strained cells' stresses (r2SCAN+rVV10) predicts that KLi4Mg2Bi2Sb (R3m) (temperature: 600, bands: hse06, carriers: electrons, doping: 19) has a longitudinal modulus, as AMSET was given it of 52 GPa.

strained cells' stresses (r2SCAN+rVV10) predicts that MgGe3Te4 (R3m) (temperature: 600, bands: hse06, carriers: holes, doping: 19) has a longitudinal modulus, as AMSET was given it of 80 GPa.

strained cells' stresses (r2SCAN+rVV10) gives NaInCl4 (P2/c) (temperature: 300, carriers: electrons, doping: 19) a longitudinal modulus, as AMSET was given it of 44 GPa.